First-principles data

At the HSE06 level, the nitrogen–magnesium complex (N_C–Mg_C) in C [No. 227] shows a total magnetisation (charge state +1) of 2 Bohr magnetons, a total magnetisation (charge state 0) of 1 Bohr magnetons and a total magnetisation (charge state -1) of 0 Bohr magnetons.